Simulation summary

gallium(III) sulfide in Cm, no. 8, evaluated at temperature T = 300 K / r2SCAN+rVV10 / κ<sub>L</sub> along a: 3.9 W m-1 K-1 / κ<sub>L</sub> along b: 17 W m-1 K-1 / c-axis phonon thermal conductivity k<sub>ph</sub>: 4.9 W m-1 K-1
SmNaS<sub>2</sub> in R-3m, no. 166, evaluated at temperature T = 300 K / r²SCAN / κ<sub>L</sub> along a: 4.5 W m-1 K-1 / κ<sub>L</sub> along b: 4.5 W m-1 K-1 / c-axis phonon thermal conductivity k<sub>ph</sub>: 1.9 W m-1 K-1
rhombohedral perovskite lanthanum aluminate, evaluated at temperature T = 300 K / r²SCAN / κ<sub>L</sub>: 9.9 W m-1 K-1 / κ<sub>L</sub> (isotopically pure): 9.9 W m-1 K-1 / κ<sub>L</sub> at 100 nm grain size: 8.5 W m-1 K-1 / lattice contribution to the thermal diffusivity: 3.5 mm²/s / volumetric specific heat at constant volume: 2.85 MJ/(m³ K) / heat-capacity-weighted phonon–phonon linewidth in per cent of frequency: 2.1; vs measured: thermal conductivity = 0.32 W/(cm K), or 32 W/(m K) (single crystal, substrate at superconducting YBCO bolometer operating temperature)
MnVO4 in Imma, at 300 K / r2SCAN+U / κ<sub>L</sub>: 12 W m-1 K-1 / κ<sub>L</sub> (isotopically pure): 13 W m-1 K-1 / κ<sub>L</sub> at 100 nm grain size: 8.5 W m-1 K-1 / lattice contribution to the thermal diffusivity: 4.4 mm²/s / volumetric specific heat at constant volume: 2.84 MJ/(m³ K) / heat-capacity-weighted phonon–phonon linewidth in per cent of frequency: 1.8
GaBe<sub>2</sub>CuS<sub>4</sub> in I-42m, no. 121, evaluated at temperature T = 300 K / r²SCAN / κ<sub>L</sub> along a: 21 W m-1 K-1 / κ<sub>L</sub> along b: 21 W m-1 K-1 / c-axis phonon thermal conductivity k<sub>ph</sub>: 17 W m-1 K-1
Ni<sub>2</sub>AgTeO<sub>6</sub> in P1, no. 1, evaluated at temperature T = 300 K / r2SCAN+U / κ<sub>L</sub> along a: 6.3 W m-1 K-1 / κ<sub>L</sub> along b: 5.5 W m-1 K-1 / c-axis phonon thermal conductivity k<sub>ph</sub>: 5.8 W m-1 K-1
AlGaTe<sub>2</sub> in P-6m2, no. 187, evaluated at temperature T = 300 K / r2SCAN+rVV10 / κ<sub>L</sub>: 13 W m-1 K-1 / κ<sub>L</sub> (isotopically pure): 14 W m-1 K-1 / κ<sub>L</sub> at 100 nm grain size: 6.3 W m-1 K-1 / lattice contribution to the thermal diffusivity: 10 mm²/s / volumetric specific heat at constant volume: 1.26 MJ/(m³ K) / heat-capacity-weighted phonon–phonon linewidth in per cent of frequency: 0.60
AlGaZnTe<sub>4</sub> in I-4, no. 82, evaluated at temperature T = 300 K / r2SCAN+rVV10 / κ<sub>L</sub> along a: 5.3 W m-1 K-1 / κ<sub>L</sub> along b: 5.3 W m-1 K-1 / c-axis phonon thermal conductivity k<sub>ph</sub>: 6.0 W m-1 K-1
Hf<sub>2</sub>N<sub>2</sub>Se in P-3m1, no. 164, evaluated at temperature T = 300 K / r²SCAN / κ<sub>L</sub>: 15 W m-1 K-1 / κ<sub>L</sub> (isotopically pure): 17 W m-1 K-1 / κ<sub>L</sub> at 100 nm grain size: 11 W m-1 K-1 / lattice contribution to the thermal diffusivity: 6.9 mm²/s / volumetric specific heat at constant volume: 2.22 MJ/(m³ K) / heat-capacity-weighted phonon–phonon linewidth in per cent of frequency: 0.66
CuZn<sub>2</sub>P<sub>2</sub>O<sub>8</sub> in P-1, no. 2, evaluated at temperature T = 600 K / r²SCAN / κ<sub>L</sub>: 3.5 W m-1 K-1 / κ<sub>L</sub> (isotopically pure): 3.5 W m-1 K-1 / κ<sub>L</sub> at 100 nm grain size: 2.7 W m-1 K-1 / lattice contribution to the thermal diffusivity: 1.1 mm²/s / volumetric specific heat at constant volume: 3.28 MJ/(m³ K) / heat-capacity-weighted phonon–phonon linewidth in per cent of frequency: 4.0
V<sub>4</sub>Y<sub>3</sub>LaO<sub>16</sub> in C222, no. 21, evaluated at temperature T = 300 K / r²SCAN / κ<sub>L</sub> along a: 7.1 W m-1 K-1 / κ<sub>L</sub> along b: 5.1 W m-1 K-1 / c-axis phonon thermal conductivity k<sub>ph</sub>: 5.2 W m-1 K-1
Ba<sub>2</sub>ZnScB<sub>3</sub>O<sub>9</sub> in P-1, no. 2, evaluated at temperature T = 600 K / r²SCAN / κ<sub>L</sub>: 1.4 W m-1 K-1 / κ<sub>L</sub> (isotopically pure): 1.5 W m-1 K-1 / κ<sub>L</sub> at 100 nm grain size: 1.2 W m-1 K-1 / lattice contribution to the thermal diffusivity: 0.52 mm²/s / volumetric specific heat at constant volume: 2.75 MJ/(m³ K) / heat-capacity-weighted phonon–phonon linewidth in per cent of frequency: 5.3